BEEF-vdW predicts that B19 WIr has a conventional cell volume (4 atoms) of 60.96 Å³ and a volume per atom of 15.24 Å³.

PET-OMat-S+D3(BJ) (machine-learned potential) gives TiCoBi (space group F-43m) a conventional cell volume of 211.3 Å³ and a number of formula units Z of 4.

r2SCAN+rVV10 predicts that YbSe4Cl6 (space group P-1) has a unit cell volume of 307.7 Å³ and a number of formula units Z of 1.

PET-MAD-S 1.6 (machine-learned potential) gives SrZnF4 (space group Cmc21) a volume of the unit cell (Z = 4) of 328.0 Å³ and a volume per atom of 13.67 Å³.

SevenNet-l3i5 (machine-learned potential) gives diamond-cubic Ge (space group Fd-3m) a volume of the unit cell of 190.0 Å³ and a number of atoms in the cell of 8.

MACE-MPA-0 (machine-learned potential) predicts that Ti3VMoN5 (space group R3m) has a unit-cell volume (hexagonal axes, Z = 3) of 284.8 Å³ and a volume per atom of 9.494 Å³.

PBEsol predicts that CoNi (space group R-3m) has a unit cell volume (hexagonal axes) of 62.74 Å³, a number of formula units Z of 3 and a volume per atom of 10.46 Å³.

LDA gives RuO4 (space group C2/c) a cell volume of 264.4 Å³ and a number of atoms in the cell of 20.

r2SCAN gives GaTaO2 (space group Cmmm) a conventional cell volume (40 atoms) of 648.8 Å³.

SevenNet-0 (machine-learned potential) gives Mg2Y3Sn (space group P-3m1) a unit cell volume (Z = 1) of 163.7 Å³.

r2SCAN gives Co2Al4O9 (space group C2/m) a volume of the conventional unit cell (60 atoms) of 559.2 Å³ and a volume per atom of 9.320 Å³.

r2SCAN predicts that ordered Mg0.125Cd0.875S0.125Se0.875 (space group P3m1) has a unit-cell volume of 449.5 Å³ and a number of atoms in the cell of 16.